{"compound": "KHoBeF6", "space_group": "P21/m, monoclinic", "system": "Ho 3d XPS peak, reference: holmium, in space group 194", "method": "r2SCAN meta-GGA", "XPS chemical shift [eV]": -0.73, "initial-state contribution to the binding energy shift [eV]": -4.83, "core-hole screening contribution to the binding energy shift [eV]": 4.10}